optB86b-vdW run on PtAl₂BaSi [I4mm] finished: volume = 20.9 Å³ per atom
r2SCAN+rVV10 run on Pnma Nb2C(100) on Cmcm BaCu4S3(010) (remark: this method failed a lab check: work of separation) finished: work of separation = 2.28 J/m²
r²SCAN run on Sn₃BN₅ [Pnma] finished: density = 7.04 g/cm³, cohesive energy = 4.54 eV/atom
r2SCAN+U run on RbBaUI6 [P-31c] finished: energy of formation = -1.64 eV per atom
r²SCAN run on IrNiTi₄ [P4/mmm] finished: mean Bader charge (Ni) = -1.43 e, mean Bader charge (Ir) = -1.79 e
r²SCAN run on Zr₄BC₃ [Pm3̄m] finished: energy of formation = -0.84 eV per atom
PET-OMAD-S (machine-learned potential) run on GaInCu₂Se₄ [I4̄] finished: volume = 22.8 Å³ per atom
r²SCAN run on RuZr₂Sc [Immm] finished: electrons per atom (filled shells, Sc 3d) = 1.7, band centre from the Fermi level (filled shells, Sc 3d) = -1.62 eV, electrons per atom (filled shells, Zr 4d) = 3.1, band centre from the Fermi level (filled shells, Zr 4d) = -1.86 eV, electrons per atom (filled shells, Ru 4d) = 7.4, band centre from the Fermi level (filled shells, Ru 4d) = -2.53 eV
r2SCAN+rVV10 shifted to the HSE06 gap run on MnKP [P4/nmm] finished: theoretical onset above band gap = 0.03 eV, onset of direct absorption at 10 per μm = 2.57 eV, direct absorption at 589 nm = 0.00 per μm, efficiency of an ideal solar cell 0.5 μm thick by direct absorption = 19.1 %
r²SCAN run on Pd₂Rh₅Cr [I4/mmm] finished: quadrupole coupling size (Pd) = 20.6 MHz, highest NQR line (Pd) = 6.18 MHz
r2SCAN+rVV10 run on Zn₂AcPN₄ [I4̄2m] finished: theoretical smallest direct gap = 2.234 eV
r2SCAN+rVV10 run on Sc₃AsTe₃ [P2₁/m] finished: rms displacement at 298 K (Te, a) = 0.092 Å, rms displacement at 298 K (Te, b) = 0.093 Å, rms displacement at 298 K (Te, c) = 0.094 Å
r2SCAN+rVV10 run on ordered ZnTe₀.₂₅S₀.₇₅(112̄0) surface [R3m] finished: surface ionization energy = 5.40 eV
r2SCAN+rVV10 run on Sn₂ZnMgAs₄ [I4̄] finished: energy above hull = 8 meV/atom, cohesive energy = 3.15 eV/atom, density = 4.98 g/cm³, formation energy with spin-orbit coupling = -0.316 eV/atom
r²SCAN run on Ir4Zn2GaGe [P4/mmm] finished: colour CIELAB (L*) = 74, colour CIELAB (a*) = 1, colour CIELAB (b*) = 0.00, colour CIELAB (C*) = 1
r2SCAN+rVV10 run on C₁₁H₈ClN₅O₇ [P1̄] finished: nearest neighbours (H–N) = 1.01 Å, nearest neighbours (C–H) = 1.08 Å, nearest neighbours (O–N) = 1.23 Å, nearest neighbours (C–O) = 1.25 Å, nearest neighbours (C–N) = 1.34 Å, nearest neighbours (C–Cl) = 1.70 Å